DFT results

Zn3Ti3Hf2 [Pmmm] / r2SCAN / modulus of elasticity in shear: 52.7 GPa / Young's modulus (Y): 136 GPa / Poisson's ratio σ: 0.29 / mass density: 8.43 g/cm³ / bulk modulus B: 106 GPa / elastic anisotropy index Aᵁ: 1.2
V4Nb6O11 [P-3m1] / r2SCAN+U / modulus of elasticity in shear: 115 GPa / Young's modulus (Y): 292 GPa
InLa3Te2 [Immm] / r2SCAN+rVV10 / modulus of elasticity in shear: 27.1 GPa / Young's modulus (Y): 69.5 GPa / Poisson's ratio σ: 0.28 / mass density: 6.34 g/cm³ / bulk modulus B: 53.5 GPa / elastic anisotropy index Aᵁ: 3.1
LaFeNi3Cu [P-6m2] / r2SCAN / modulus of elasticity in shear: 57.9 GPa / Young's modulus (Y): 151 GPa / Poisson's ratio σ: 0.31 / mass density: 8.20 g/cm³ / bulk modulus B: 129 GPa / elastic anisotropy index Aᵁ: 0.09
BaSrMg2In2 [P-3m1] / r2SCAN / modulus of elasticity in shear: 22.0 GPa / Young's modulus (Y): 52.9 GPa / Poisson's ratio σ: 0.20 / mass density: 4.23 g/cm³ / bulk modulus B: 28.5 GPa / elastic anisotropy index Aᵁ: 0.52
Bi2O6C4 [C2/m] / r2SCAN+rVV10 / modulus of elasticity in shear: 19.9 GPa / Young's modulus (Y): 52.4 GPa / Poisson's ratio σ: 0.32 / mass density: 5.74 g/cm³ / bulk modulus B: 36.5 GPa / elastic anisotropy index Aᵁ: 15
Sc3ZrSn2 [P-4m2] / r2SCAN / modulus of elasticity in shear: 40.8 GPa / Young's modulus (Y): 104 GPa / Poisson's ratio σ: 0.28 / mass density: 5.39 g/cm³ / bulk modulus B: 77.2 GPa / elastic anisotropy index Aᵁ: 0.77
InV2C [P63/mmc] / r2SCAN / modulus of elasticity in shear: 112 GPa / Young's modulus (Y): 274 GPa
SnMgCa [Pnma] / r2SCAN / modulus of elasticity in shear: 34 GPa / Young's modulus (Y): 81 GPa
InSbS3 [Pnma] / r2SCAN+rVV10 / modulus of elasticity in shear: 19 GPa / Young's modulus (Y): 49 GPa
MoTeSe [R3m] / r2SCAN+rVV10 / modulus of elasticity in shear: 31.6 GPa / Young's modulus (Y): 76.7 GPa / Poisson's ratio σ: 0.22 / mass density: 7.29 g/cm³ / bulk modulus B: 36.0 GPa / elastic anisotropy index Aᵁ: 2.9
CoPSe [Pbca] / PBEsol / modulus of elasticity in shear: 113 GPa / Young's modulus (Y): 273 GPa